First-principles data

When tetragonal NTaZr [P4/nmm] is calculated with PBEsol with spin–orbit coupling, the superconducting gap is 0.17 meV, the gap spread is 170 %, the London penetration depth is 47 nm, the coherence length is 440 nm, the Sommerfeld coefficient with phonon enhancement is 5.1 mJ/(K² mol of formula units) and the states of both spins at Fermi level is 0.49 per eV per atom.

We ran r2SCAN on rhombohedral CaMo6S8 [R-3] and found that its superconducting gap is 4.8 meV, its gap spread is 30 %, its London penetration depth is 210 nm, its coherence length is 2.5 nm, its Sommerfeld coefficient with phonon enhancement is 70 mJ/(K² mol of formula units) and its states of both spins at Fermi level is 0.69 per eV per atom.